K3AgHf3S8 in R-3m was studied in r2SCAN meta-GGA, where its enthalpy of formation equals -1.55 eV per atom.

NbTaW2Si2 in Fmm2 was studied in r2SCAN meta-GGA, where its DOS within ~0.2 eV of EF equals 0.699 states/eV per atom, its isotropically averaged Drude plasma energy equals 4.305 eV and its direction-averaged ρλ equals 11.50 10⁻¹⁶ Ω m².

Within revTPSS, TlHgCl3 in Pnma is found to have an enthalpy of formation of -0.78 eV per atom.

Sn on Ta's site in amorphous Ta2O5 (mean over sites) was studied in HSE06 hybrid DFT (remark: this method missed its lab check; a learned potential made the glass), where its unrelaxed charge transition level from E_VBM, 0 → -1 in the 0 geometry equals 2.76 eV, its vertical CTL (0 → -1) depth from the CBM equals 2.09 eV, its unrelaxed charge transition level from E_VBM, -2 → -1 in the -2 geometry equals 2.89 eV, its vertical CTL (-2 → -1) depth from the CBM equals 2.02 eV, its unrelaxed charge transition level from E_VBM, -3 → -2 in the -3 geometry equals 1.70 eV and its vertical CTL (-3 → -2) depth from the CBM equals 3.18 eV.

ScMoB2 in Pmc21 was studied in r2SCAN meta-GGA, where its electric field gradient Vzz at Sc equals 0.89 ×10²¹ V/m², its scandium electric field gradient (EFG) asymmetry parameter equals 0.34, its size of the Sc NMR quadrupolar coupling CQ equals 4.76 MHz, its highest pure quadrupole resonance frequency of scandium equals 1.01 MHz, its electric field gradient Vzz at Mo equals 7.52 ×10²¹ V/m² and its molybdenum electric field gradient (EFG) asymmetry parameter equals 0.39.

MgB2C2 in Cmce (T = 300 K) was studied in r2SCAN meta-GGA, where its κL,a equals 30 W/mK, its κph ∥ b equals 36 W/mK and its c-axis phonon thermal conductivity kph equals 11 W/mK.

Within r2SCAN+rVV10, C14H15BrN2O4 in P21 is found to have a mean atomic volume of 10.0 Å3/atom.

Sr2CoGa3 in P63/mmc was studied in r2SCAN meta-GGA, where its log-log slope of magnetic moment versus volume equals 0.95 and its K equals 41.5 GPa.